First-principles data

Calculations on CrRh4 (I4/m) with r2SCAN with spin–orbit coupling yield a spin magnetisation of 0.29 T.